First-principles data

According to r²SCAN+rVV10, orthorhombic BaCuScTeSe2 (Cmcm, no. 63) has a mean electron mass of 0.76 m_e.

At the r²SCAN+rVV10 level, triclinic C28H28O2P2 (P-1, no. 2) shows a mean electron mass of 4.40 m_e.

According to r2SCAN meta-GGA, KBeAcF6 (P21/m) has a mean electron mass of 0.55 m_e.

At the r²SCAN+U level, NiFeO(PO4) (Pnma) shows a mean electron mass of 17.00 m_e.

According to r2SCAN meta-GGA, triclinic In4SiGe3O14 (P1, no. 1) (remark: doubtful: the cell isn't fully relaxed) has a mean electron mass of 0.29 m_e.

According to r²SCAN+rVV10, C10H11BrClNO3 (P21) has a mean electron mass of 6.50 m_e.

At the r²SCAN+U+rVV10 level, trigonal RbInVCl6 (P-31c, no. 163) shows a mean electron mass of 1.20 m_e.

At the r²SCAN+U level, triclinic Li3FeRhO5 (P-1, no. 2) shows a mean electron mass of 19.00 m_e.

At the r2SCAN meta-GGA level, orthorhombic Rb2Li2HfSe4 (C222, no. 21) (remark: doubtful: two programs disagree under PBEsol) shows a mean electron mass of 1.12 m_e.

According to r²SCAN+U, γ-Co2SiO4 has a mean electron mass of 9.30 m_e.

At the r2SCAN meta-GGA level, rhombohedral ZnTlN3O6 (R3, no. 146) shows a mean electron mass of 2.95 m_e.

At the MGGAC level, tetragonal KLiCrO4 (I-4, no. 82) shows a mean electron mass of 5.02 m_e.

According to r²SCAN+rVV10, Ca2ZnSb2 (Cmc21) has a mean electron mass of 0.30 m_e.

According to r2SCAN meta-GGA, monoclinic Rb3LiI8 (Cm, no. 8) (remark: doubtful) has a mean electron mass of 1.33 m_e.

According to r2SCAN meta-GGA, tetragonal W3MoO12 (I4mm, no. 107) (remark: doubtful) has a mean electron mass of 0.27 m_e.

According to mTASK, monoclinic SnTeSe4 (C2/m, no. 12) (remark: doubtful) has a mean electron mass of 0.38 m_e.